First-principles data

r²SCAN+rVV10 predicts that InSbO2F4 (P2/c) has a unit cell volume of 411.5 Å³ and a number of atoms in the cell of 32.